crystal, symmetry, functional, remark, result
ReZn intermetallic, Pm3̄m, MACE-MPA-0 (machine-learned potential), -, volume of the unit cell 28.25 Å³; number of formula units Z 1
scandium aluminum nitride Sc₃Al₂N₅, I4/mmm, GGA-PBEsol, -, volume of the unit cell 204.2 Å³; number of formula units Z 2
thallium titanium chloride Tl₂TiCl₆, Fm3̄m, r2SCAN+rVV10, -, volume of the unit cell 915.1 Å³; number of formula units Z 4
MnCdAl2, I4/mmm, LDA, not the ground state, volume of the unit cell 115.0 Å³; number of formula units Z 2
MgTa3H4, C2/m, r²SCAN, -, volume of the unit cell 167.7 Å³; number of atoms in the cell 16
Sc5AlN6, C2/m, SevenNet-l3i5 (machine-learned potential), -, volume of the unit cell 265.7 Å³; number of formula units Z 2; volume per atom 11.07 Å³
TaCO₄, R3̄, r2SCAN+rVV10, -, volume of the unit cell (hexagonal axes) 1599 Å³; number of formula units Z 18; volume per atom 14.81 Å³
CaAu₅Al intermetallic, I4̄m2, r²SCAN, -, volume of the unit cell (Z = 2) 264.5 Å³; volume per atom 18.89 Å³
MgGeTl₂In₂O₈, Cm, HSE, -, volume of the unit cell (28 atoms) 406.2 Å³
palladium silicide PdSi, P4/nmm, r2SCAN+rVV10, -, volume of the unit cell 56.30 Å³; number of formula units Z 2
SrLa₄ON₄, I4/m, r²SCAN, -, volume of the unit cell 369.2 Å³; number of atoms in the cell 20; volume per atom 18.46 Å³
Ca3SnSe4, P4/mmm, r2SCAN+D3(BJ), -, volume of the unit cell 209.2 Å³; number of atoms in the cell 8
tantalum nickel silicide Ta₃Ni₆Si₂, Im3̄m, r²SCAN, -, volume of the unit cell (Z = 4) 547.8 Å³; volume per atom 12.45 Å³
zinc selenide ZnSe, P6₃mc, Stillinger-Weber (force field), -, volume of the unit cell (Z = 10) 455.4 Å³
bcc TeF6, Im-3m, PET-MAD-S 1.6+D3(BJ) (machine-learned potential), -, volume of the unit cell (14 atoms) 247.4 Å³
Co₂Ni₂SiGe, P6̄m2, GGA-PBE, -, volume of the unit cell 67.86 Å³; number of formula units Z 1; volume per atom 11.31 Å³
wurtzite InP, P6₃mc, LAK, -, volume of the unit cell 106.8 Å³; number of formula units Z 2
Li2LaS3, P-3m1, PET-OMat-S (machine-learned potential), -, volume of the unit cell (6 atoms) 125.8 Å³; volume per atom 20.96 Å³
palladium germanide PdGe, P4/nmm, GGA-PBEsol, -, volume of the unit cell 61.44 Å³; number of atoms in the cell 4
MnSe, Cmc21, PET-OMat-S (machine-learned potential), doubtful, volume of the unit cell 209.2 Å³; number of atoms in the cell 8
hcp Y, P63/mmc, GGA-PBE, -, volume of the unit cell (2 atoms) 65.60 Å³
galena (PbS), Fm-3m, PBE+D3, -, volume of the unit cell 208.9 Å³; number of formula units Z 4
ordered In₀.₅Ga₀.₅Sb, P4/mmm, PET-OMat-S (machine-learned potential), -, volume of the unit cell 106.9 Å³; number of atoms in the cell 4
Cd₃Ga₈ intermetallic, Immm, r2SCAN+rVV10, -, volume of the unit cell 439.2 Å³; number of formula units Z 2
Pr2Ni3Ge5, Ibam, GGA-PBEsol, -, volume of the unit cell (40 atoms) 674.8 Å³
titanium tin oxide TiSn₃O₈, C222, PET-OMAD-S (machine-learned potential), -, volume of the unit cell (Z = 2) 316.6 Å³
CoNi₂Al₄ intermetallic, C2/m, r²SCAN, -, volume of the unit cell (14 atoms) 170.2 Å³
calcium nickel selenide Ca₄NiSe₆, R3̄c, GGA-PBEsol, -, volume of the unit cell (hexagonal axes) 1528 Å³; number of atoms in the cell 66; volume per atom 23.16 Å³
TaMnZn, R-3m, r²SCAN, -, "volume of the unit cell (hexagonal axes, Z = 18) 781.9 Å³"
Nb₃Sn intermetallic, Pm3̄m, r²SCAN, -, volume of the unit cell 74.76 Å³; number of atoms in the cell 4
WPtNi6, P4/mmm, PET-OMat-S (machine-learned potential), -, volume of the unit cell (Z = 1) 96.01 Å³
CdHg2SeTe2, P3m1, PET-OMAD-S+D3(BJ) (machine-learned potential), -, volume of the unit cell (6 atoms) 187.5 Å³